Computed values

According to r²SCAN, niobium chromium boride (NbCrB3) (Cmcm) has an electrons per atom (filled shells, Nb 4d) of 4.1, a band centre from the Fermi level (filled shells, Nb 4d) of -4.42 eV, an electrons per atom (filled shells, Cr 3d) of 5.0, a band centre from the Fermi level (filled shells, Cr 3d) of -2.34 eV, an electrons per atom (filled shells, B 2p) of 2.5 and a band centre from the Fermi level (filled shells, B 2p) of -5.43 eV.
At the HSE level, SrB4O6F2 (P-1) shows a calculated least direct gap of 7.82 eV and a calculated band gap with spin-orbit coupling of 7.77 eV.
According to r2SCAN+rVV10, C14H11Br2N (P21) has a mean electron mass of 17.00 electron masses.
According to r2SCAN+rVV10, NaAgRuBr6 (P-31c) has a field gradient Vzz (Na) of 0.23 ×10²¹ V/m², a field gradient's asymmetry (Na) of 0.27, a quadrupole coupling size (Na) of 0.576 MHz, a highest NQR line (Na) of 0.292 MHz, a field gradient Vzz (Ag) of -1.49 ×10²¹ V/m² and a field gradient's asymmetry (Ag) of 0.46.
According to SevenNet-0 (machine-learned potential), tungsten vanadium nitride (WVN) (C2/m) has a bulk modulus of 381 GPa.
At the r²SCAN level, ZnC4H4Se2S2 (C2) shows an energy of formation of -0.04 eV per atom.
According to r²SCAN, yttrium nickel boride (YNiB4) (Pbam) has an energy of formation of -0.57 eV per atom.
At the HSE level, a two-dimensional crystal of lead cadmium tin sulfide (PbCdSn2S4) (Pm) (1 monolayer) (remark: doubtful) shows a surface electron affinity of 2.69 eV.
According to r2SCAN and r2SCAN+rVV10, Sb2Se3 (Fdd2) (remark: has imaginary modes) has an electronic permittivity of 24.5, a refractive index of 4.95, a birefringence of 2.849, a reflectance below the gap of 0.441, an electronic polarisability of 30.1 Å³ per formula unit and a highest polar longitudinal frequency of 209 cm-1. Experiment gives Sb2Se3 (Pnma) an electronic permittivity of 13.7 (along a, 300 K, infrared reflectance). Experiment gives Sb2Se3 (amorphous) a refractive index of 3.66 (at 800 nm, ellipsometry).
According to r²SCAN, magnesium mercury sulfide (MgHgS2) (Pmc21) has a strongest infrared line of 336 cm-1, a strongest infrared line's intensity of 256 km/mol, a total infrared intensity of 1470 km/mol and a highest polar longitudinal frequency of 385 cm-1.
According to r2SCAN+rVV10, a film of LuIr2(110) (Fd-3m) on vanadium(110) (Im-3m) has a work of separation of 5.41 J/m², a shortest distance across of 2.33 Å and a contact potential of -0.17 eV.
At the r2SCAN+rVV10 level, Hg2TeS (P-4m2) shows a calculated band gap with spin-orbit coupling of 0.00 eV.
According to rev-vdW-DF2, CaNS3 (R-3) has a density of states within about 0.2 eV of the Fermi level of 0.167 states/eV per atom.
According to r²SCAN, TaNi2Pt8 intermetallic (C2/m) has a sizes of spin moments (with spin-orbit coupling, Ni) of 0.90 μB, a sizes of spin moments (with spin-orbit coupling, Pt) of 0.12 μB and a net spin moment (with spin-orbit coupling) of 2.50 μB per formula unit.
According to r²SCAN, W4Mo5Cr intermetallic (P4/mmm) has a bulk modulus of 290 GPa.
According to r2SCAN+U, Mg14NiMnO16 (P4/mmm) (at 300 K) has a lattice thermal conductivity within one 100 nm grain (a) of 12 W/(m K), a lattice thermal conductivity within one 100 nm grain (b) of 12 W/(m K) and a lattice thermal conductivity within one 100 nm grain (c) of 14 W/(m K).
According to r²SCAN, Sc3CuAl3Sn2 intermetallic (P-62m) has a mean Bader basin volume (Sc) of 12.4 Å³, a mean Bader basin volume (Cu) of 24.0 Å³, a mean Bader basin volume (Al) of 14.4 Å³ and a mean Bader basin volume (Sn) of 34.8 Å³.
According to r2SCAN+rVV10, Na3Mg2UTe6 (C2/m) has an electron mass (along b) of 3.5 m_e, an electron mass (at 6° from a) of 5.0 m_e and an electron mass (at 6° from the normal to the ab plane) of 6.8 m_e.
According to r²SCAN, Ba5Sr2Ca12 intermetallic (P-1) has a mean Bader charge (Ba) of 0.54 e, a mean Bader charge (Sr) of 0.70 e and a mean Bader charge (Ca) of -0.34 e.
At the r²SCAN level, zinc phosphide (ZnP2) (Pna21) shows a switching barrier upper bound of 227 meV/atom, a polar well depth upper bound of 227 meV/atom, an ideal switching field upper bound of 88.6 MV/cm and a non-polar reference's energy above the crystal of 227 meV/atom.
At the r2SCAN+rVV10 with HSE06 band edges level, the GST124(0001) (R-3m)/MgAl2Se4(0001) (R-3m) heterointerface shows a valence offset (film less substrate) of 0.747 eV and a conduction offset (film less substrate) of -0.984 eV.
According to r2SCAN+SOC, C13H12N4O7 (P-1) has a valence spin splitting of 0.00 meV, a valence spin splitting coefficient α of 0.00 eV Å, a conduction spin splitting of 0.00 meV and a conduction spin splitting coefficient α of 0.00 eV Å.
At the GGA-PBEsol level, CaGa2S2Se2 (Cccm) (using the SrGa2S2Se2 cell parameters) shows a lowest optical phonon at the zone centre (negative if imaginary) of 44.59 cm⁻¹.
At the r²SCAN level, Dy2Zn(SO4)2(TeO3)2 (P-1) (T = 300 K) shows an isochoric heat capacity of 2.17 MJ/(m³ K).